DFT results

r2SCAN+D3(BJ) predicts that VOBr3 [Aem2] has a cell volume V of 620.8 Å³, a number of formula units Z of 4 and a volume per atom of 31.04 Å³.
PBEsol gives FePtNi6 [P4/mmm] a cell volume V (Z = 1) of 89.10 Å³ and a volume per atom of 11.14 Å³.
PET-OMat-S (machine-learned potential) gives Br1 Cu1 I5 Na2 Y1 [P1] a cell volume V (Z = 1) of 382.5 Å³.
r2SCAN+rVV10 gives Al12 Ga3 Mo1 P1 Sb15 [R3m] a cell volume V (hexagonal axes) of 2733 Å³, a number of atoms in the cell of 96 and a volume per atom of 28.47 Å³.
r2SCAN gives Hf4N2AsSb [P-6m2] a cell volume V (Z = 1) of 128.2 Å³.
PET-OMat-S (machine-learned potential) predicts that Ni2GeSi [P21] has a cell volume V of 98.65 Å³ and a number of formula units Z of 2.
r2SCAN predicts that face-centered cubic rhodium has a cell volume V (4 atoms) of 55.78 Å³ and a volume per atom of 13.95 Å³.
r2SCAN predicts that Be1 Ga2 Re1 [I4/mmm] has a cell volume V (Z = 2) of 104.3 Å³.
r2SCAN predicts that Co3 Mn2 Th1 [P6/mmm] has a cell volume V (Z = 1) of 91.02 Å³.
PET-OMAD-S (machine-learned potential) gives Ag1 Cu4 [I4/m] a cell volume V of 124.3 Å³, a number of atoms in the cell of 10 and a volume per atom of 12.43 Å³.
r2SCAN gives As2 O1 Sr4 [I4/mmm] a cell volume V (Z = 2) of 384.4 Å³ and a volume per atom of 27.46 Å³.
r2SCAN predicts that L12 Ag3In has a cell volume V (Z = 1) of 73.36 Å³.